| Compound | Symmetry | System | Functional | Average nearest-neighbor distance ⟨dNN⟩ [Å] | min. Si–1NN distance [Å] | Largest Si–ligand distance in the first coordination shell [Å] |
|---|---|---|---|---|---|---|
| Co2NbSi2 | I4/mmm | +2.4% biaxial strain in the (100) plane, other dimensions held | DFT-r2SCAN | 2.348 | 2.226 | 2.379 |